First-principles data

Compound  Symmetry  Method  Result
Ba3Al2P4  No. 62  r2SCAN+rVV10  hole mass along the a-axis 1.1 mₑ; m_h* (∥ c) 1.3 mₑ; b-axis hole mass m_h,b 2.0 mₑ
ZnNi2TeO6  No. 58  r2SCAN+U  m_h* (∥ c) 5.9 mₑ; hole mass along the a-axis 6.9 mₑ; b-axis hole mass m_h,b 12 mₑ
Sr5P8  No. 12  r2SCAN+rVV10  hole eff. mass (2° from a) 0.46 mₑ; b-axis hole mass m_h,b 0.77 mₑ; hole mass 2° off the ab-plane normal 2.1 mₑ
C12H8FeN10  No. 12  r2SCAN+rVV10  b-axis hole mass m_h,b 0.71 mₑ; m_h* (∥ c) 13 mₑ
Sr2GeSb2  P21/c  r2SCAN+rVV10  hole mass 20° off the ab-plane normal 0.62 mₑ; b-axis hole mass m_h,b 0.74 mₑ; effective mass of holes at an angle of 14° to [10−1] 1.4 mₑ
CsK5O2I2  No. 65  r2SCAN+rVV10  b-axis hole mass m_h,b 0.53 mₑ; m_h* (∥ c) 11 mₑ; hole mass along the a-axis 13 mₑ
brownmillerite Ca2Al2O5  -  r2SCAN  m_h* (∥ c) 0.68 mₑ; b-axis hole mass m_h,b 1.4 mₑ
C13H19ClO3  No. 4  r2SCAN+rVV10  b-axis hole mass m_h,b 4.6 mₑ
Ba2SrSi6O12N2  No. 147  r2SCAN  m_h* (ab plane) 4.0 mₑ; m_h* (∥ c) 3.1 mₑ
KTiI3  No. 1  r2SCAN+U+rVV10  hole mass along the a-axis 21 mₑ
Cs4Tc6S13  No. 15  r2SCAN+rVV10  effective mass of holes at 4° to the c-axis 1.3 mₑ; hole effective mass at 4 degrees from the direction perpendicular to the bc plane 2.4 mₑ; b-axis hole mass m_h,b 16 mₑ
Cs3Ac3PuO8  No. 166  r2SCAN  m_h* (ab plane) 3.5 mₑ
C38H8F20Mo2N2O8  P-1  r2SCAN+rVV10  effective mass of holes at an angle of 5° to [111] 7.5 mₑ
KSmSiSe4  No. 4  r2SCAN+rVV10  b-axis hole mass m_h,b 0.33 mₑ; hole effective mass at 4 degrees from the direction perpendicular to the bc plane 5.2 mₑ; effective mass of holes at 4° to the c-axis 10 mₑ
C14H32CaN10O16  No. 2  r2SCAN+rVV10  hole eff. mass (2° from a) 21 mₑ
Ce(HCO2)3  No. 160  r2SCAN+U  m_h* (∥ c) 26 mₑ
HfGe(BO3)2  No. 148  r2SCAN  m_h* (ab plane) 1.6 mₑ; m_h* (∥ c) 2.0 mₑ
K3Sm2ErTe6  No. 12  r2SCAN+rVV10  b-axis hole mass m_h,b 0.38 mₑ; hole mass along the a-axis 0.38 mₑ; hole effective mass perpendicular to the ab plane 2.2 mₑ
K2ZrW3O12  No. 166  r2SCAN  m_h* (ab plane) 4.4 mₑ; m_h* (∥ c) 1.6 mₑ
double perovskite Sr2CdWO6  No. 14  r2SCAN  hole eff. mass (4° from a) 2.4 mₑ; b-axis hole mass m_h,b 2.8 mₑ; hole mass 4° off the ab-plane normal 3.5 mₑ
Ba2ZnSnSe5  Cmc21  r2SCAN+rVV10  m_h* (∥ c) 0.34 mₑ; hole mass along the a-axis 1.3 mₑ; b-axis hole mass m_h,b 1.5 mₑ
RbK2NpS4  No. 10  r2SCAN+rVV10  b-axis hole mass m_h,b 1.3 mₑ
C7H8Br3N  P21/c  r2SCAN+rVV10  hole mass 17° off the ab-plane normal 16 mₑ; b-axis hole mass m_h,b 17 mₑ; hole eff. mass (17° from a) 22 mₑ
Cs5GaBr6  No. 12  r2SCAN+rVV10  effective mass of holes at an angle of 3° to [10−1] 4.2 mₑ; effective mass of holes at an angle of 3° to [101] 11 mₑ; b-axis hole mass m_h,b 44 mₑ
PrSbO4  No. 14  r2SCAN  b-axis hole mass m_h,b 2.8 mₑ; effective mass of holes at an angle of 20° to [10−1] 5.9 mₑ; effective mass of holes at an angle of 28° to [101] 9.4 mₑ
Zn3Al4Cr2O12  C2/m  r2SCAN+U  b-axis hole mass m_h,b 2.9 mₑ; effective mass of holes at an angle of 21° to [101] 19 mₑ
C10H6Br2O2S3  No. 2  r2SCAN+rVV10  hole eff. mass (18° from a) 6.8 mₑ; effective mass of holes at 17° to the c-axis 8.1 mₑ; hole effective mass at 6° from the normal to the ac plane 23 mₑ
BaAl2Te2Se2  Cccm  r2SCAN+rVV10  b-axis hole mass m_h,b 0.35 mₑ; hole mass along the a-axis 1.0 mₑ; m_h* (∥ c) 7.7 mₑ
C10H22I2N10NiS2  No. 2  r2SCAN+rVV10  hole effective mass at 14 degrees from the direction perpendicular to the bc plane 15 mₑ; effective mass of holes at an angle of 21° to [1−1−1] 47 mₑ
BaCdOTe  No. 186  r2SCAN+rVV10  m_h* (ab plane) 0.56 mₑ; m_h* (∥ c) 3.6 mₑ
KNp(AsO4)2  C2/m  r2SCAN  b-axis hole mass m_h,b 3.1 mₑ; hole mass along the a-axis 7.0 mₑ
BiMgRuO6  P-31c  r2SCAN  m_h* (ab plane) 1.8 mₑ; m_h* (∥ c) 5.9 mₑ